compound  space group  case  method  remark  result
amorphous InZnAlO$_x$ (In:Zn:Al = 38:37:25)  -  -  r2SCAN with HSE06's shift  a learned potential made the glass  refractive index at a wavelength of 633 nm 1.967
BaPd3Sn  Imma  -  r²SCAN  -  CIELAB lightness L* 77; a* coordinate in CIELAB color space -1; yellowness (b*) -4; C*$_{ab}$ 4
AlGaAu$_6$Ba$_2$  C2/m, no. 12  -  r²SCAN  -  width of the hyperbolic frequency range 0.00 eV; average interband contribution to Im(ε) in the 800–2500 nm range 36
Co$_3$WP$_6$O$_{24}$  P1, no. 1  -  r2SCAN+U  -  ħω_p 0.23 eV; rms Fermi velocity ⟨v_F²⟩^(1/2) 0.43 ×10⁵ m/s; product of resistivity and mean free path 458 ×10⁻¹⁶ Ω m²; lowest plasma frequency ω$_p$ 0.14 eV; largest intraband plasma frequency 0.33 eV; ρλ along the most favorable axis 237 ×10⁻¹⁶ Ω m²
cubic K2PtBr6  Fm-3m  holes  r2SCAN+SOC  The undoped crystal's own electrons and holes change the coefficient by 10 μV/K or more up to 10¹⁸ per cm³ at 900 K, and the second set's often at heavier doping and lower temperature too. Those values hang on the gap, and on giving electrons and holes the same relaxation time. r2SCAN usually makes a gap too narrow. HSE06 gives these bands a gap of 1.94 eV  S at carrier concentration 1e+18 cm⁻³ and T = 300 K 638 μV K⁻¹; S at carrier concentration 1e+19 cm⁻³ and T = 300 K 441 μV K⁻¹; S at carrier concentration 1e+20 cm⁻³ and T = 300 K 256 μV K⁻¹; S at carrier concentration 1e+21 cm⁻³ and T = 300 K 114 μV K⁻¹
SbPSe$_3$  Pnma, no. 62  -  r2SCAN+rVV10  -  calculated band gap 0.45 eV
RbEuO2  R-3m  at 300 K  r²SCAN  -  ω at 50% κ$_{ph}$ accumulation 77 1/cm; ω at 90% κ$_{ph}$ accumulation 146 1/cm
V2WRh  P4/mmm  -  vdW-DF-cx  without LO-TO splitting  ω$_{max}$(Γ) 290 1/cm
Pt$_4$CaSi$_{12}$  Im$\bar{3}$, no. 204  -  r²SCAN  -  CIELAB lightness L* 72; a* coordinate in CIELAB color space 2; yellowness (b*) 0.00; C*$_{ab}$ 2
CaCu2Sc2O6  C2/m  -  r2SCAN+U  -  calculated minimum vertical gap between the valence and conduction bands 1.86 eV
TaZnPtNi  I-4m2  -  PET-OMat-S (machine-learned potential)  -  volume per atom 14.5 A^3/atom
Hg$_7$Ag$_2$P$_8$Br$_6$  C2/m, no. 12  -  r²SCAN  -  stiffness matrix element C$_{44}$ 25.8 GPa; stiffness matrix element C$_{55}$ 23.4 GPa; stiffness matrix element C$_{66}$ 8.1 GPa; stiffness matrix element C$_{15}$ 7.4 GPa; stiffness matrix element C$_{25}$ 1.0 GPa; stiffness matrix element C$_{35}$ 6.4 GPa